{"formula": "Tl2PtNp3O12", "sg": "R-3m", "xc": "r²SCAN", "formation energy [eV per atom]": -2.23}
{"formula": "La2Ni4AgP3", "sg": "P-4m2, No. 115", "xc": "r²SCAN", "formation energy [eV per atom]": -0.84}
{"formula": "CuFeS2", "sg": "I-42d, No. 122", "xc": "vdW-DF3-opt2", "formation energy [eV per atom]": -0.41, "lab value": "formation enthalpy = -45.5 kcal/mol, or -0.493 eV/atom (298 K)"}
{"formula": "Al6PAs5", "sg": "P-4m2, No. 115", "xc": "GGA-PBEsol", "formation energy [eV per atom]": -0.45}
{"formula": "Ca8Pd5AuZn2", "sg": "Fmm2, No. 42", "case": "Fmm2 ordering, 17% unlike pairs", "xc": "GGA-PBEsol", "formation energy [eV per atom]": -0.58}
{"formula": "HfSn2S2Se4", "sg": "Cm, No. 8", "xc": "rev-vdW-DF2", "formation energy [eV per atom]": -0.72}
{"formula": "NaAlTe2", "sg": "P-4m2, No. 115", "xc": "PBEsol+D3(BJ)", "formation energy [eV per atom]": -0.52}
{"formula": "CaCd2S3", "sg": "C2/m, No. 12", "xc": "DFT-LDA", "remark": "doubtful: it includes the strain energy of another functional's geometry", "formation energy [eV per atom]": -1.18}
{"formula": "Ti3Rh6Fe2Ni", "sg": "C2/m, No. 12", "xc": "GGA-PBEsol", "formation energy [eV per atom]": -0.52}
{"formula": "NbFeSb", "sg": "F-43m", "xc": "r²SCAN", "formation energy [eV per atom]": -0.26}
{"formula": "Sr2CN2O", "sg": "R-3m, No. 166", "xc": "HSE", "formation energy [eV per atom]": -1.51}
{"formula": "Li2FeGeO4", "sg": "Pmn2_1, No. 31", "xc": "r²SCAN+U", "formation energy [eV per atom]": -2.04}
{"formula": "Ra3Zr2S7", "sg": "I4/mmm, No. 139", "xc": "r²SCAN+rVV10", "formation energy [eV per atom]": -2.18}
{"formula": "Cd2Hg4S5Se", "sg": "P3m1, No. 156", "xc": "r²SCAN", "remark": "doubtful", "formation energy [eV per atom]": -0.39}
{"formula": "BaSr2CaO4", "sg": "Cmmm, No. 65", "xc": "r²SCAN", "formation energy [eV per atom]": -2.93}
{"formula": "Sc2Hf3Zn2", "sg": "R3m", "xc": "r²SCAN", "formation energy [eV per atom]": -0.14}
{"formula": "Ti9V2Co2NiC11", "sg": "P4/mmm, No. 123", "xc": "r²SCAN", "formation energy [eV per atom]": -0.75}
{"formula": "CaLaCuSi3", "sg": "Fmmm, No. 69", "xc": "r²SCAN", "formation energy [eV per atom]": -0.69}
{"formula": "Ba2Pt3Ga", "sg": "Pmm2, No. 25", "xc": "PET-OMat-S (machine-learned potential)", "formation energy [eV per atom]": -0.73}
{"formula": "TiV2", "sg": "P63/mmc", "xc": "r²SCAN", "formation energy [eV per atom]": 0.08}
{"formula": "Au2O", "sg": "Pn-3m", "xc": "r²SCAN", "formation energy [eV per atom]": 0.06}
{"formula": "Li6Si2O7", "sg": "P-42_1m, No. 113", "xc": "HSE", "formation energy [eV per atom]": -2.51}
{"formula": "Ni2InGaO5", "sg": "P-1", "xc": "r²SCAN+U", "formation energy [eV per atom]": -1.63}
{"formula": "Rb2ScInI2Br4", "sg": "P-1, No. 2", "xc": "PET-OMAD-S (machine-learned potential)", "formation energy [eV per atom]": -1.54}
{"formula": "Zn5S3TeSe", "sg": "P1", "xc": "MACE-MPA-0 (machine-learned potential)", "formation energy [eV per atom]": -0.70}
{"formula": "Be4B6O13", "sg": "R3m", "xc": "HSE", "formation energy [eV per atom]": -2.60}
{"formula": "Mg3IrO6", "sg": "R-3, No. 148", "xc": "r²SCAN", "formation energy [eV per atom]": -2.07}
{"formula": "AgIn0.5Sc0.5O2", "sg": "R-3m, No. 166", "case": "random solid solution", "xc": "r²SCAN", "formation energy [eV per atom]": -1.85}
{"formula": "Sc2HfSi", "sg": "C2/m, No. 12", "xc": "r²SCAN", "formation energy [eV per atom]": -0.47}
{"formula": "CoNiCu2", "sg": "P-6m2, No. 187", "xc": "GGA-PBEsol", "formation energy [eV per atom]": 0.09}
{"formula": "Nb3Mn5Co3Zn", "sg": "P3m1, No. 156", "xc": "r²SCAN", "remark": "doubtful", "formation energy [eV per atom]": -0.02}
{"formula": "Fr2BiCuCl6", "sg": "Fm-3m", "xc": "r²SCAN+rVV10", "formation energy [eV per atom]": -1.60}